Simulation summary

crystal, symmetry, functional, remark, total spin moment per formula unit [μB]
orthorhombic B2Ca3N8, "Cmmm, no. 65", GGA-PBE, -, 0.00
rhombohedral CoF6Pt, "R-3, no. 148", HISS, -, 3.00
monoclinic BiLiNa2O4, "P2/c, no. 13", r²SCAN, -, 0.00
cubic CdCoCrFe, "F-43m, no. 216", r²SCAN, another spin order may be lower, 7.86
LaNiMnGe2, F222, HISS, another spin order may be lower, 4.47
tetragonal Mn2MoPt, "P4/mmm, no. 123", PBEsol+SOC, doubtful; another spin order may be lower, 1.89
Fe3Co3Pt2, P4mm, SCAN+rVV10, another spin order may be lower, 14.93
triclinic BaGa2MoS6, "P1, no. 1", r²SCAN, the magnetic order is undecided, 0.09